Ba3 Ga2 Sn4 (C2/m)
functional: r²SCAN
real permittivity ε′ at 633 nm: 8.9
Im(ε) at 633 nm: 16

Ca3 Pd1 Sr1 (Pmn2₁)
functional: r2SCAN+rVV10
real permittivity ε′ at 633 nm: -9.1
Im(ε) at 633 nm: 5.0

Ca2 Ge1 In1 (Amm2)
functional: r²SCAN
real permittivity ε′ at 633 nm: 7.4
Im(ε) at 633 nm: 22

HoIrIn (P-62m)
functional: r²SCAN
real permittivity ε′ at 633 nm: -2.2
Im(ε) at 633 nm: 14

Cu1 Pt2 W1 (P4/mmm)
functional: r²SCAN
real permittivity ε′ at 633 nm: -2.9
Im(ε) at 633 nm: 24

As1 Se2 Sn1 Y4 (P2/m)
functional: r2SCAN+rVV10
real permittivity ε′ at 633 nm: 5.5
Im(ε) at 633 nm: 8.1

Ag6InGa (P4/mmm)
functional: r²SCAN
real permittivity ε′ at 633 nm: -22
Im(ε) at 633 nm: 6.9

Au1 Fe1 V1 (I4mm)
functional: r²SCAN
real permittivity ε′ at 633 nm: 5.5
Im(ε) at 633 nm: 29

Ba1 Ca2 Si2 Zn2 (R-3m)
functional: r²SCAN
real permittivity ε′ at 633 nm: 17
Im(ε) at 633 nm: 14

Au2 Bi2 Sr1 (I4/mmm)
functional: r2SCAN+rVV10
real permittivity ε′ at 633 nm: 6.2
Im(ε) at 633 nm: 17

BaC8 (Fddd)
functional: r²SCAN
real permittivity ε′ at 633 nm: -5.6
Im(ε) at 633 nm: 2.9

In1 O1 Sc3 (Imma)
functional: r²SCAN
real permittivity ε′ at 633 nm: 0.44
Im(ε) at 633 nm: 15

In1 Mg1 Pt2 (P4/mmm)
functional: r²SCAN
real permittivity ε′ at 633 nm: -2.5
Im(ε) at 633 nm: 13

Ga3 Si2 Sr3 (Cmcm)
functional: r²SCAN
real permittivity ε′ at 633 nm: 6.5
Im(ε) at 633 nm: 15

Al1 Co3 Ga2 (P4/mmm)
functional: r²SCAN
Im(ε) at 633 nm: 17

S7 Sc2 Y3 (Cm)
functional: r²SCAN
real permittivity ε′ at 633 nm: 4.9
Im(ε) at 633 nm: 0.89

P1 S3 Sc4 (Cmmm)
functional: r²SCAN
real permittivity ε′ at 633 nm: -1.8
Im(ε) at 633 nm: 2.1

Au1 Ga3 Sr2 Zn4 (P-4m2)
functional: r²SCAN
real permittivity ε′ at 633 nm: -6.5
Im(ε) at 633 nm: 19

Hf1 Ni1 Pd1 Rh1 (Pmmm)
functional: r²SCAN
real permittivity ε′ at 633 nm: 23
Im(ε) at 633 nm: 24

Cu1 Ni2 Te3 (P2₁/m)
functional: r2SCAN+rVV10
real permittivity ε′ at 633 nm: -5.0
Im(ε) at 633 nm: 10

EuPd3 (Pm-3m)
functional: r²SCAN
real permittivity ε′ at 633 nm: 5.1
Im(ε) at 633 nm: 17

ordered Mg₁.₅Zn₀.₅Au (P4/mmm)
functional: r²SCAN
real permittivity ε′ at 633 nm: -32
Im(ε) at 633 nm: 12

Rh2ZnGa (P4/mmm)
functional: r²SCAN
real permittivity ε′ at 633 nm: 1.9
Im(ε) at 633 nm: 17

Sc3Ni2 (R-3)
functional: r²SCAN
real permittivity ε′ at 633 nm: -2.6
Im(ε) at 633 nm: 20

β-Ta₂H (C222)
functional: r²SCAN
real permittivity ε′ at 633 nm: 4.8
Im(ε) at 633 nm: 19

Fe1 Hf1 (Pm-3m)
functional: r²SCAN
real permittivity ε′ at 633 nm: 7.3
Im(ε) at 633 nm: 21

Ga6 Hf1 Ti5 (Immm)
functional: r²SCAN
real permittivity ε′ at 633 nm: 2.6
Im(ε) at 633 nm: 17

Ca3Au3Sn2 (Cmcm)
functional: r²SCAN
real permittivity ε′ at 633 nm: -5.4
Im(ε) at 633 nm: 17

C1 Hf1 Sc1 Sn1 (P-3m1)
functional: r²SCAN
real permittivity ε′ at 633 nm: 2.1
Im(ε) at 633 nm: 18

Cu2 Se1 Y2 (R-3m)
functional: r²SCAN
real permittivity ε′ at 633 nm: -5.0
Im(ε) at 633 nm: 4.8

Ag5Ge (Cmmm)
functional: r²SCAN
real permittivity ε′ at 633 nm: -14
Im(ε) at 633 nm: 14

B1 Co1 V1 (Cmcm)
functional: r²SCAN
real permittivity ε′ at 633 nm: 3.8
Im(ε) at 633 nm: 23